r2SCAN run on (101) Sc3RuZn2 surface [P4/mmm], top layer ScZn, then ScRu finished: tensile surface stress averaged over directions = 1.9 N/m
r2SCAN run on (110) A15 Ti3Ir surface, top layer a half layer of Ti, then Ti and Ir finished: tensile surface stress averaged over directions = 1.2 N/m
r2SCAN run on (001) TmBi2O4Br surface [P4/mmm], top layer a half layer of Br, then Bi (remark: 4f levels left out) finished: tensile surface stress averaged over directions = 0.4 N/m
r²SCAN+rVV10 run on (010) NaInI4 surface [P21/c], top layer 2 I (out of 3 I), then I, In, I (out of 3 I) and 2 Na finished: tensile surface stress averaged over directions = 0.0 N/m
r2SCAN run on (111) Ca5CuO6 surface [C2/m], top layer Ca2O2, then CaCuO2 finished: tensile surface stress averaged over directions = 1.5 N/m
r2SCAN run on (0001) Hf5CN4 surface [R-3m], top layer a half layer of Hf, then N, Hf, N and Hf finished: tensile surface stress averaged over directions = 1.3 N/m
r2SCAN run on (10-10) YPt2In surface [P63/mmc], top layer a half layer of In, then YPt2 finished: tensile surface stress averaged over directions = 1.6 N/m
r2SCAN run on (100) YPdAu2 surface [Pmmn], top layer YPdAu2, then YPdAu2 finished: tensile surface stress averaged over directions = 1.6 N/m